Calculated properties

Within r2SCAN+rVV10 shifted to the HSE06 gap, Rb2Y2SnS6 [C2/m] is found to have a calculated blueshift of the absorption onset from the bandgap of 0.32 eV, a direct absorption onset at α = 10 μm⁻¹ of 2.95 eV, an α at 589 nm (direct transitions only) of 0.00 per μm and an ideal solar cell efficiency η (thickness L = 0.5 μm, direct absorption) of 7.2 %.